C7H3F2Sb in #11
functional: r²SCAN+D3(BJ)
Sb-site bond distance averaged over the first neighbor shell: 2.080 Å